Calculated properties

Calculations on PbH3Br (Cmc21) with rVV10 yield a unit cell volume (20 atoms) of 378.9 Å³.

With r2SCAN, we obtain for AuIn₃Sb₂Te₂ (P4̄m2) a unit cell volume (Z = 1) of 274.6 Å³.

With PET-OMat-S (machine-learned potential), we obtain for MnBiSbO6 (P312) a unit cell volume of 120.6 Å³ and a number of formula units Z of 1.

Calculations on Y₂W₂O₇ (R3m) with r2SCAN yield a unit cell volume (hexagonal axes) of 808.5 Å³, a number of formula units Z of 6 and a volume per atom of 12.25 Å³.

Calculations on CaNi₂P₂ (I4/mmm) with PET-OMAD-S (machine-learned potential) yield a unit cell volume (10 atoms) of 138.3 Å³.

With HSE06, we obtain for TiSn2O4 (P42/mbc) a unit cell volume (Z = 4) of 431.2 Å³.

With r2SCAN, we obtain for Ni4SbAs3 (Cmcm) a unit cell volume of 475.8 Å³ and a number of formula units Z of 4.

Calculations on As₂Te₂S (R3̄m) with LDA yield a unit cell volume (hexagonal axes, Z = 3) of 360.5 Å³.

Calculations on CoNi₂Cd (P4/mmm) with PBEsol yield a unit cell volume of 49.92 Å³, a number of atoms in the cell of 4 and a volume per atom of 12.48 Å³.

Calculations on GeSi₈C (Cm) with PET-OMat-S (machine-learned potential) yield a unit cell volume (20 atoms) of 365.1 Å³.

With r2SCAN, we obtain for LiMgHf₂B₆ (R3m) a unit cell volume (hexagonal axes) of 330.0 Å³ and a number of atoms in the cell of 30.

Calculations on LuTiO₂ (Fm3̄m) with r2SCAN yield a unit cell volume of 170.6 Å³ and a number of formula units Z of 4.